Compound  Symmetry  System  Method  Result
CaMnTa2N4  Cmcm  -  DFT-r2SCAN  magnitude of the Mn quadrupole coupling constant 18.0 MHz; highest zero-field quadrupole resonance frequency of the Mn nuclei 4.93 MHz; electric field gradient V<sub>zz</sub> at Ta -8.93 ×10²¹ V/m²; η of the EFG at Ta 0.24; magnitude of the Ta quadrupole coupling constant 685 MHz; highest zero-field quadrupole resonance frequency of the Ta nuclei 146 MHz
Sn<sub>2</sub>IrSr  Cmcm  (010) slab, slab: large  RPBE  RPBE ΔE<sub>ads</sub>(*C) 3.66 eV; RPBE E<sub>ad</sub>(CH<sub>3</sub>) 0.79 eV; RPBE adsorption energy of C relative to that of CH<sub>3</sub> 2.87 eV
ZnLa<sub>2</sub>Si<sub>3</sub>  P-6m2  -  DFT-r2SCAN  R(450 nm) 50 %; R(550 nm) 51 %; R(633 nm) 54 %; R(650 nm) 54 %
Bi<sub>3</sub>AgBa  Pmn2<sub>1</sub>  -  r²SCAN+rVV10  electric field gradient V<sub>zz</sub> at Ba 5.46 ×10²¹ V/m²; η of the EFG at Ba 0.72; magnitude of the Ba quadrupole coupling constant 31.2 MHz; highest zero-field quadrupole resonance frequency of the Ba nuclei 16.9 MHz; electric field gradient V<sub>zz</sub> at Ag 3.33 ×10²¹ V/m²; η of the EFG at Ag 0.71